Calculated properties

ordered InSb0.5P0.5 (space group P-4m2) | HSE06 (remark: doubtful: it includes the strain energy of another functional's geometry) | energy of mixing from InP and InSb in the F-43m structure: 52.60 meV/atom